DFT results

We ran r2SCAN+rVV10 on KHgAs (P63/mmc, hexagonal) and found that its free-carrier plasma frequency is 0.72 eV, its rms electron group velocity at EF is 3.99 ×10⁵ m/s, its ρ·λ is 445 ×10⁻¹⁶ Ω m², its minimum plasma frequency is 0.14 eV, its ωp,max is 0.88 eV and its resistivity × MFP along the best axis is 306 ×10⁻¹⁶ Ω m². We ran r2SCAN meta-GGA on SrCuP (P63/mmc, hexagonal) and found that its heat of formation is -0.96 eV per atom. When KNaIn2As2 (Cm, monoclinic) (1 + 1 superlattice) is calculated with r2SCAN meta-GGA, the calculated bandgap energy is 0.55 eV. We ran r2SCAN+rVV10 on SrSbSe3 (P212121, orthorhombic) and found that its distance to the convex hull is 0.0 meV/atom, its atomisation energy per atom is 3.70 eV per atom, its ρ is 5.40 g/cm3 and its formation energy per atom including spin-orbit coupling is -1.123 eV per atom. When Mn2Pt3Cu3 (Pmmm, orthorhombic) is calculated with r2SCAN meta-GGA, the log-log slope of magnetic moment versus volume is 0.37 and the bulk modulus B is 180 GPa. When K2LiTlSb2 (Ibam) is calculated with r2SCAN+rVV10, the heat of formation is -0.52 eV per atom. When CrTa2O5N (Pmn21) is calculated with r2SCAN+U and HSE06, the high-frequency dielectric constant ε∞ is 5.61, the ionic contribution to the dielectric constant is 27.2, the optical refractive index is 2.37, the birefringence is 0.277, the reflectance in the transparent region below the gap is 0.165 and the clamped-ion polarisability is 14.6 Å³ per formula unit. We ran r2SCAN meta-GGA on V6Mo5Rh (Immm, orthorhombic) and found that its resistivity–mean free path product along the worst axis is 10.6 ×10⁻¹⁶ Ω m². When AgCrOF4 (P-1, triclinic) (at 300 K) is calculated with r2SCAN+U (remark: metallic, and in good metals electrons carry most of the heat; the lattice part leaves out scattering by electrons, so may be too high), the lattice thermal conductivity along the a axis is 4.2 W/(m K), the lattice thermal conductivity κl in the b direction is 2.3 W/(m K) and the lattice thermal conductivity along [001] is 3.5 W/(m K). When HoAl3 (Pm-3m, cubic) is calculated with r2SCAN meta-GGA (remark: metallic, and in good metals electrons carry most of the heat), the Pugh ratio (K/G) is 1.18, the longitudinal speed of sound is 5.79 km s⁻¹, the shear-wave speed cs is 3.65 km s⁻¹, the mean sound velocity vm is 4.02 km s⁻¹, the Debye characteristic temperature is 450 K and the minimum lattice thermal conductivity is 1.0 W/(m K). When Sr6Cu3N5 (P42mc, tetragonal) is calculated with r2SCAN meta-GGA, the elastic stiffness constant C11 is 130 GPa, the elastic stiffness constant C12 is 34.5 GPa, the elastic stiffness constant C13 is 44.9 GPa, the elastic stiffness constant C33 is 98.6 GPa, the elastic stiffness constant C44 is 27.9 GPa and the elastic stiffness constant C66 is 22.0 GPa. We ran HSE06 + spin-orbit coupling on the In0.0625Al0.3125Ga0.625Sb/AlGaSb (81.25% Al) heterojunction, (001) orientation, at the in-plane lattice constant of GaSb and found that its CBO (second layer relative to the first layer) is 0.180 eV, its VBO (first layer relative to the second layer) is 0.246 eV, its calculated band gap of the first layer is 0.945 eV and its calculated band gap of the second layer is 1.371 eV. When a Mg self-interstitial in calcium ferrite-type magnesium aluminum oxide is calculated with r2SCAN with HSE06 band edges (remark: further charges may be stable), the E(+2/+1) - E_VBM is 6.00 eV and the E_CBM - E(+2/+1) is 1.14 eV. When Ca3WO6(001)/AlNbO4(001) is calculated with r2SCAN+rVV10 with HSE06 band edges, the VBO (film relative to the substrate) is 0.514 eV and the CBO (film relative to the substrate) is 0.0179 eV. We ran r2SCAN+rVV10 on Ba2Bi2O2Se3 (C2/m, monoclinic) and found that its mean Bader charge on barium atoms is 1.52 e, its mean Bader charge on bismuth atoms is 1.37 e, its mean Bader charge on oxygen atoms is -1.31 e and its mean Bader charge on selenium atoms is -1.06 e. When a (20-1) slab of bismuth tetroxide (BiO2) (C2/c, monoclinic) (top layer a half-occupied layer of Bi, then 2 O, from the bulk band edges) is calculated with r2SCAN meta-GGA, the E_vac − E_VBM is 6.02 eV.